With r2SCAN, we obtain for trigonal strontium neptunium titanium oxide SrNpTiO6 in P-31c, No. 163 a magnetization M of 0.11 μB per atom.